Simulation summary

chalcopyrite-type copper indium ditelluride, Hᵢ by r2SCAN, against HSE06's band edges -> donor ionisation energy (EC − ED) 0.35 eV, acceptor charge transition level referenced to the VBM 0.62 eV, deepest defect level measured from the nearest band edge 0.35 eV, E_f(H_i⁺, EF = E_VBM) 1.37 eV
Si₂(CN₂)N₂ in #41, Si_N, site 8b at 0.03 0.09 0.06, in equilibrium with the phases into which the crystal would decompose by r2SCAN with HSE06 band edges (remark: further charges may be stable) -> defect formation energy with EF halfway between the VBM and CBM 7.36 eV
ScNb₆Sn₆ in #191 by DFT-r2SCAN -> reflectivity at 450 nm 46 %, reflectivity at 550 nm 48 %, reflectivity at 633 nm 52 %, reflectivity at 650 nm 52 %
LaFe2Si2 in I4/mmm by DFT-r2SCAN (remark: doubtful) -> softest optical mode frequency at q = 0 (negative if unstable) 134.4 cm^-1